compound & symmetry & system & method & remark & result \\
\hline
AgScW2O8 & C2/c & at 600 K & r2SCAN meta-GGA & - & phononic part of the thermal conductivity for heat flow along the crystallographic a axis 2.0 W/m-K; κL along b 1.4 W/m-K; c-axis phonon thermal conductivity kph 2.9 W/m-K \\
PdAuSn8 & C222 & 1 + 1 superlattice & PET-MAD-S 1.6 (machine-learned potential) & - & GH 18.97 GPa; Young's modulus (Voigt–Reuss–Hill average) 50.95 GPa; frequency of the highest optical mode at Γ in the computed cell 141.3 cm^-1; ν_VRH 0.343; polycrystalline P-wave velocity 3.082 km/s; speed of sound (shear waves, polycrystal) 1.506 km/s \\
SrMg4Sn3 & P4/mmm & - & r2SCAN meta-GGA & - & smallest tin–tin separation d_min 2.86 Å; nearest-neighbour bond length d(Mg–Sn) 2.89 Å; nearest-neighbour bond length d(Sr–Sn) 3.68 Å \\
Ba5La3Ga4O16 & P1 & - & r2SCAN meta-GGA & - & mean Bader atomic volume of barium 23.5 Å³; mean Bader atomic volume of lanthanum 18.0 Å³; mean Bader atomic volume of gallium 8.6 Å³; mean Bader atomic volume of oxygen 14.9 Å³ \\
MoCr4Al & F-43m, #216 & -0.75% uniaxial strain along [110] & PET-OMAD-S (machine-learned potential) & - & atomic volume 12 Å^3/atom \\
Mg2Ag3Zn2 & C2/m & - & r2SCAN meta-GGA & - & smallest zinc–zinc separation d_min 2.56 Å; nearest-neighbour bond length d(Ag–Zn) 2.63 Å; nearest-neighbour bond length d(Mg–Ag) 2.81 Å \\
In5GaSe3S3 & Cm, #8 & free-standing 2D crystal, 2 layers & MACE-MPA-0+D3(BJ) (machine-learned potential) & - & energy of cleavage 0.3 J/m^2 \\
GaI2 & Cm, #8 & - & optB86b-vdW & - & calculated widest gap in the density of states around EF 2.285 eV; calculated highest occupied to lowest unoccupied eigenvalue gap 2.285 eV \\
CdTe & - & H interstitial (H_i) & HSE06 hybrid DFT & - & μ_spin(q = +1) 0 μ_B; μ_spin(q = -1) 0 μ_B \\
I4/m Nb5Se4(100) on Fm-3m PbSe(110) & - & - & r²SCAN+rVV10 & - & d_min (film–substrate) 2.61 Å \\
Rb2ScPu3O12 & C2 & - & r2SCAN meta-GGA & - & electron effective mass 7.60 m0 \\
Ba3SbI3 & Pm-3m, #221 & - & HSEsol & - & atomic volume 48 Å^3/atom \\
Ca3Pd3Cu2 & Cmcm, #63 & - & r2SCAN meta-GGA & - & bandwidth of hyperbolic dispersion 0.00 eV; average imaginary part of the interband relative permittivity (800–2500 nm) 29 \\
Ge3(PO4)F3 & P1, #1 & - & r²SCAN shifted to the HSE06 gap & - & direct optical absorption onset E_onset at 1 μm⁻¹ 5.58 eV; calculated offset of the absorption onset above the band gap 0.26 eV; direct optical absorption onset E_onset at 10 μm⁻¹ 5.63 eV; direct absorption coefficient at 589 nm 0.00 per μm; theoretical maximum power conversion efficiency of a 0.5 μm thick solar cell from direct absorption 0.0 % \\
amorphous Y45Ta24Ti22Sc9 oxide & - & - & r²SCAN+rVV10 & a learned potential made the glass & isochoric specific heat capacity from harmonic phonons at 100 K 0.173 kJ/(kg K); isochoric specific heat capacity from harmonic phonons at 150 K 0.264 kJ/(kg K); isochoric specific heat capacity from harmonic phonons at 200 K 0.335 kJ/(kg K); isochoric specific heat capacity from harmonic phonons at 250 K 0.386 kJ/(kg K); isochoric specific heat capacity from harmonic phonons at 300 K 0.423 kJ/(kg K); isochoric specific heat capacity from harmonic phonons at 400 K 0.471 kJ/(kg K) \\
BaCa2GeBr8 & P2/m, #10 & - & r²SCAN+rVV10 & - & magnitude of CQ(Ca) 0.762 MHz; highest-frequency Ca NQR line 0.158 MHz; principal component of the electric field gradient at the germanium site 2.54 ×10²¹ V/m²; quadrupole asymmetry parameter for germanium 0.27; magnitude of CQ(Ge) 12.0 MHz; highest-frequency Ge NQR line 2.00 MHz \\